We ran r2SCAN on antiperovskite AlPr3C and found that its 400–700 nm absorption cross section per volume of a sphere in water in the small-particle limit is 16 μm²/μm³ and its 700–1350 nm absorption cross section per volume of a sphere in water in the small-particle limit is 5.9 μm²/μm³.